1. orthorhombic LiSi$_2$N$_3$ (Cmc2$_1$): r²SCAN theoretical density 3.01 g/cm^3, formation energy ΔE$_{cp}$ relative to the most competing phases -109 meV per atom, cohesive energy per atom 5.53 eV/atom
2. amorphous Ge60Ta40 oxide: r²SCAN+rVV10 (remark: a learned potential made the glass) mass per unit volume 5.36 g/cm^3
3. tetragonal LaAlY$_2$Ag$_4$ (P4/nmm), 2:2 superlattice: r²SCAN theoretical density 7.064 g/cm^3, average nearest-neighbor distance 2.998 Å, a 4.960 Å, length of lattice vector c 14.81 Å, average distance between La and its 8 nearest neighbours 3.238 Å, average distance between Al and its 8 nearest neighbours 2.968 Å
4. SiPAlO$_x$ glass (Si:P:Al = 50:26:24): r²SCAN+rVV10 (remark: a learned potential made the glass) density (d) 2.339 g/cm^3, tensile modulus 61.0 GPa, average number of nearest neighbors per cation 4.05, average bond distance 1.630 Å, ΔE$_f$ -2.83 eV/atom
5. monoclinic CdNi$_7$Ge$_{12}$O$_{32}$ (Cm): r²SCAN+U theoretical density 5.86 g/cm^3, formation energy ΔE$_{cp}$ relative to the most competing phases 78 meV per atom
6. amorphous Sb23Ag20S50Se7: r²SCAN+rVV10 (remark: a learned potential made the glass) density (d) 4.896 g/cm^3, tensile modulus 27.958 GPa, average bond distance 2.564 Å, ΔE$_f$ -0.121 eV/atom
7. Sr2ScW2N6 (I4/mmm): r²SCAN theoretical density 7.46 g/cm^3, cohesive energy per atom 5.90 eV/atom, electronic density of states at the Fermi level N(E$_F$) 0.11 per eV per atom
8. CuIn4AlTe8 (P-42m): r²SCAN theoretical density 5.412 g/cm^3, average nearest-neighbor distance 2.667 Å, a 6.265 Å, length of lattice vector c 12.28 Å, Cu-site bond length averaged over the 4 nearest neighbours 2.596 Å
9. tetragonal Mn$_2$RuAg (I4/mmm): r²SCAN theoretical density 8.98 g/cm^3, formation energy ΔE$_{cp}$ relative to the most competing phases 154 meV per atom, cohesive energy per atom 3.86 eV/atom, electronic density of states at the Fermi level N(E$_F$) 0.91 per eV per atom
10. orthorhombic PrNiGe$_3$ (Cmmm): r²SCAN theoretical density 7.33 g/cm^3, formation energy ΔE$_{cp}$ relative to the most competing phases 7 meV per atom, electronic density of states at the Fermi level N(E$_F$) 0.27 per eV per atom
11. rhombohedral Pb$_4$ScTa$_3$O$_{13}$ (R3m): r²SCAN theoretical density 8.98 g/cm^3
12. half-Heusler LiGaSi: r²SCAN theoretical density 3.46 g/cm^3, formation energy ΔE$_{cp}$ relative to the most competing phases 17 meV per atom, cohesive energy per atom 3.27 eV/atom
13. orthorhombic Cr$_2$W$_2$O$_9$ (Pmmn): r²SCAN theoretical density 5.80 g/cm^3, formation energy ΔE$_{cp}$ relative to the most competing phases 163 meV per atom, cohesive energy per atom 5.94 eV/atom
14. RbTaN2 (I-42d): r²SCAN theoretical density 6.22 g/cm^3, cohesive energy per atom 5.68 eV/atom
15. rhombohedral In$_3$B$_2$NAs$_4$ (R3m): r²SCAN theoretical density 5.769 g/cm^3, average nearest-neighbor distance 2.177 Å, a 3.754 Å, length of lattice vector c 48.10 Å, average In-site bond length (first coordination sphere) 2.387 Å
16. hexagonal NaGeAs (P6$_3$mc): r²SCAN theoretical density 4.042 g/cm^3, average nearest-neighbor distance 2.697 Å, a 3.782 Å, length of lattice vector c 11.31 Å, As-site bond length averaged over the 3 nearest neighbours 2.508 Å